DFT results

When Nb<sub>3</sub>CsO<sub>8</sub> in P2<sub>1</sub>/m, #11 is calculated with DFT-r2SCAN, the volume of the unit cell (24 atoms) is 401.5 Å³.

We ran DFT (LDA) on RuTa<sub>3</sub> in P4/mmm, #123 and found that its volume of the conventional unit cell is 64.47 Å³, its number of formula units Z is 1 and its volume per atom is 16.12 Å³.